Q: What does r2SCAN meta-GGA give for TaRuP in F-43m?
A: The net magnetic moment is 0.00 μB per atom.

Q: What does r2SCAN meta-GGA give for KNiMnS3 in P2_1/m?
A: The net magnetic moment is 0.00 μB per atom.

Task: estimate the r2SCAN meta-GGA result for Co3Pt4Cu5 in P3m1.
Answer: net magnetic moment 0.51 μB per atom

Task: estimate the r²SCAN+rVV10 result for In3BiTe in P2_1/m.
Answer: net magnetic moment 0.00 μB per atom

Task: estimate the HSE06 hybrid DFT result for LaBi2O3Cl3 in P4/nmm.
Answer: net magnetic moment 0.00 μB per atom

Q: What does r²SCANh give for caesium in Im-3m?
A: The net magnetic moment is 0.00 μB per atom.

Q: What does GGA-PBEsol give for the (110) surface of MnSn4Te5 in I4 (13.8 Å film) (remark: not the ground state)?
A: The net magnetic moment is 0.50 μB per atom.

Q: What does MS-B86bl give for the (11-20) surface of YIr2O6 in P-31m (7.8 Å film) (remark: not the ground state; doubtful: the cells may differ in a second way, such as a distortion that only some of them made, so their differences needn't come from the stated change)?
A: The net magnetic moment is 0.11 μB per atom.